crystal & space group & theory & remark & result \\
\hline
Te$_{2}$S$_{3}$ & C2 & r²SCAN+rVV10 & - & volume of the conventional unit cell 853.5 Å³; number of atoms in the cell 30; volume per atom 28.45 Å³ \\
B1 ZnO & - & PET-OMat-S (machine-learned potential) & - & volume of the conventional unit cell (8 atoms) 81.78 Å³ \\
TiInF$_{6}$ & R$\bar{3}$ & SevenNet-l3i5 (machine-learned potential) & doubtful: it relaxed to a cell whose proportions differ from the given one's by over 8% & volume of the conventional unit cell (hexagonal axes) 453.9 Å³; number of formula units Z 3; volume per atom 18.91 Å³ \\
LaMn2 & Fd-3m & LDA & not the ground state; doubtful & volume of the conventional unit cell (Z = 8) 376.9 Å³ \\
ScGaO$_{3}$ & C2/m & PET-OMat-S+D3(BJ) (machine-learned potential) & - & volume of the conventional unit cell 238.9 Å³; number of atoms in the cell 20 \\
CrTiO$_{4}$ & Cmmm & r2SCAN & - & volume of the conventional unit cell (Z = 2) 119.9 Å³ \\
InGaAl2As2Sb2 & Fmm2 & PET-OMat-S (machine-learned potential) & - & volume of the conventional unit cell 901.7 Å³; number of formula units Z 4; volume per atom 28.18 Å³ \\
AuZn & Pmma & r2SCAN & - & volume of the conventional unit cell 62.43 Å³; number of formula units Z 2 \\
PtNiAl$_{3}$ & P3m1 & SevenNet-0 (machine-learned potential) & - & volume of the conventional unit cell 75.63 Å³; number of atoms in the cell 5 \\
MoRuP & P$\bar{6}$2m & r2SCAN & - & volume of the conventional unit cell 121.7 Å³; number of atoms in the cell 9 \\
CGeSi$_{3}$ & Imm2 & r2SCAN & - & volume of the conventional unit cell 318.3 Å³; number of atoms in the cell 20 \\
Th$_{2}$Co$_{9}$Ni$_{8}$ & R$\bar{3}$m & r2SCAN & - & volume of the conventional unit cell (hexagonal axes) 731.3 Å³; number of atoms in the cell 57; volume per atom 12.83 Å³ \\
W$_{3}$Mo$_{3}$Ge$_{2}$Si$_{10}$ & P4mm & r2SCAN & - & volume of the conventional unit cell 261.4 Å³; number of atoms in the cell 18 \\
Ga$_{2}$AlB$_{3}$N$_{6}$ & P3m1 & PBE & - & volume of the conventional unit cell (12 atoms) 103.6 Å³; volume per atom 8.636 Å³ \\
Sr$_{2}$RuCuZn$_{6}$ & C2/m & HSE06 & - & volume of the conventional unit cell (Z = 2) 426.8 Å³ \\
hexagonal GeO$_{2}$ & - & PBEsol & - & volume of the conventional unit cell (9 atoms) 122.6 Å³ \\
BiCuSnTe$_{3}$ & P2$_{1}$/m & r²SCAN+rVV10 & - & volume of the conventional unit cell 367.0 Å³; number of atoms in the cell 12; volume per atom 30.58 Å³ \\
NaLi$_{2}$IrH$_{6}$ & P$\bar{3}$m1 & HSE06 & - & volume of the conventional unit cell (Z = 1) 116.4 Å³; volume per atom 11.64 Å³ \\
Hf2SiN4 & Pm & PBEsol & - & volume of the conventional unit cell 198.9 Å³; number of atoms in the cell 14 \\
Cs$_{2}$Co$_{2}$O$_{5}$ & Cmc2$_{1}$ & r²SCAN+U & - & volume of the conventional unit cell (36 atoms) 695.5 Å³; volume per atom 19.32 Å³ \\
Ru$_{3}$Al$_{5}$ & I4mm & PET-OMAD-S (machine-learned potential) & - & volume of the conventional unit cell (16 atoms) 223.8 Å³ \\
Mg$_{2}$Pb$_{2}$S$_{2}$TeSe & Pm & r2SCAN & - & volume of the conventional unit cell (8 atoms) 252.6 Å³ \\
B$_{3}$AlNAs$_{3}$ & Amm2 & PBEsol & - & volume of the conventional unit cell 210.5 Å³; number of formula units Z 2; volume per atom 13.16 Å³ \\
Ba$_{2}$SrIn$_{2}$O$_{6}$ & I4/mmm & HSE06 & - & volume of the conventional unit cell 363.7 Å³; number of atoms in the cell 22 \\